DFT results

| formula | space group | system | theory | mean lattice thermal conductivity in r2SCAN with dispersion forces at 300 K [W/(m K)] | lattice thermal conductivity in its worst direction at 300 K by the Boltzmann equation in r2SCAN [W/(m K)] | ratio of the best direction's lattice thermal conductivity to the worst's at 300 K by the Boltzmann equation in r2SCAN | mean width of the phonons, as a share of their frequency, at 300 K by the Boltzmann equation in r2SCAN [%] | share of the lattice thermal conductivity that is tunnelling between modes at 300 K by the Boltzmann equation in r2SCAN [%] |
|---|---|---|---|---|---|---|---|---|
| monoclinic MgLiNaSiS4 | Pc, No. 7 | temperature: 300 | Boltzmann equation in r2SCAN+rVV10 | 2.27 | 1.76 | 1.75 | 2.70 | 13.00 |